We ran MACE-MPA-0 (machine-learned potential) on orthorhombic AgAlTe₂ in Pmn2₁, orthorhombic and found that its energy relative to the I-42d order is 79.95 meV/atom.